## rhombohedral CuLaO3, -3% uniaxial strain along [0001]
PBEsol+DMFT results
electronic specific heat coefficient: 3.655 mJ/(mol K²)